Computed values

GGA-PBEsol gives intermetallic RhCu$_4$Ag$_4$ [I4/mmm] a D(E) averaged from about 0.2 eV below to about 0.2 eV above E$_F$ of 0.391 states/eV per atom.

r²SCAN+rVV10 gives yttrium iridium chloride (Y6IrCl10) [P-1] a magnetic moment of 0.06 μB/atom.

DFT-LDA gives RhCo3Ag3Cu [P-4m2] a magnetic moment of 0.71 μB/atom.

r²SCAN+rVV10 predicts that AlB2-type MnB2 [P6/mmm] (+3.38% shear strain between [0001] and [11-20]) has a magnetic moment of 0.00 μB/atom. In experiments on unstrained MnB2 (P6/mmm), the saturation moment per atom is 0.19 μB (per Mn atom, corrected for Mn3B4 impurity).

r²SCAN gives Ca4OCl6 [P63mc] (at 300 K) a κ$_L$,a of 0.96 W/(m·K), a lattice thermal conductivity κ$_l$ in the b direction of 0.96 W/(m·K) and a c-axis lattice thermal conductivity of 1.1 W/(m·K).

r²SCANh gives ordered In$_{0.4}$Al$_{0.6}$As [Imm2] a mean atomic volume of 24.8 Å³ per atom.

r²SCAN+rVV10 with HSE06 band edges gives the V$_{Mg}$ defect in BaMg$_2$P$_2$ (barium magnesium phosphide) [P$\bar{3}$m1] (in the growth environment that most promotes this defect) a formation energy with the Fermi level at midgap of 2.23 eV.

r²SCAN gives Mg$_2$HfO$_4$ (magnesium hafnium oxide) [Fd$\bar{3}$m] an EFG asymmetry (O) of 0.00, a magnitude of e²qQ/h at the O site of 0.327 MHz and a highest-frequency O NQR line of 0.098 MHz.

HSE predicts that CaO [P63/mmc] (+1.5% biaxial strain in the (0001) plane, other dimensions held) has a calculated band gap of 4.73 eV. In experiments on unstrained CaO (NaCl type, Fm-3m), the band gap is 7.0 eV (approximate value).

PET-OMAD-S+D3(BJ) (machine-learned potential) predicts that Mg3AsBr3 [Pm] (remark: doubtful: it relaxed to a cell whose proportions differ from the given one's by over 8%) has a G$_{Hill}$ of 5.38 GPa, a VRH-averaged elastic modulus E of 14.23 GPa, a Poisson's ratio ν$_H$ in the Hill approximation of 0.322, an aggregate compressional wave velocity V$_P$ of 2.502 km s⁻¹, a shear sound speed (polycrystalline) of 1.282 km s⁻¹ and a Debye temperature (elastic) of 140.7 K.

r²SCAN predicts that intermetallic CaMgGa$_4$ [Immm] has an electric field gradient V$_{zz}$ at Ca of -1.49 ×10²¹ V/m², an EFG asymmetry (Ca) of 1, a magnitude of e²qQ/h at the Ca site of 1.47 MHz, a highest-frequency Ca NQR line of 0.281 MHz, an electric field gradient V$_{zz}$ at Mg of -1.05 ×10²¹ V/m² and an EFG asymmetry (Mg) of 0.91.

r²SCAN+rVV10 predicts that C$_6$H$_8$GdNO$_9$S [P$\bar{1}$] has a μ$_{0M}$ of 0.30 T.

r²SCAN predicts that ordered Hf$_{0.5}$Zr$_{0.375}$Ti$_{0.125}$ [Pmm2] has a ΔE$_f$ of 0.03 eV atom⁻¹.

r²SCAN gives Mn4AuGaC2 [P-6m2] a D(E$_F$) with spin-orbit interaction of 0.15 per eV per atom.

HSE predicts that Sn$_3$Ge$_2$C [I$\bar{4}$m2] (-2% uniaxial deformation along [001]) has a calculated band gap of 0.00 eV.

HSE predicts that Cd4SnGeO8 [C2/m] (+1% biaxial strain in the (010) plane) has a calculated direct gap E$_g$,dir of 1.878 eV, an energy relative to the unstrained structure of 1.790 meV/atom and a mean in-plane stress σ$_∥$ (positive = tensile) of 2.159 GPa.